Simulation summary

At the HSE level, La₃Sc₂Ga₃O₁₂ garnet shows a net magnetic moment of 0.00 μB/formula unit. At the r²SCAN level, NbBeB [Pmma] shows a net magnetic moment of 0.00 μB/formula unit. At the r2SCAN+rVV10 level, BiMoS₃ [P3] shows a net magnetic moment of 0.00 μB/formula unit. At the DFT-LDA level, CoRu₂Fe [P4/mmm] (remark: doubtful) shows a net magnetic moment of 0.09 μB/formula unit. At the mTASK level, MoCo₄Al₃ [P4/mmm] (remark: another spin order may be lower) shows a net magnetic moment of 3.22 μB/formula unit. At the r²SCAN level, Mg(NH₂)F [Pmm2] shows a net magnetic moment of 0.00 μB/formula unit. According to r2SCAN+U, γ-CoV2O6 [P-1] has a net magnetic moment of 3.00 μB/formula unit. According to r2SCAN+rVV10, orthorhombic perovskite YGaO₃ has a net magnetic moment of 0.00 μB/formula unit.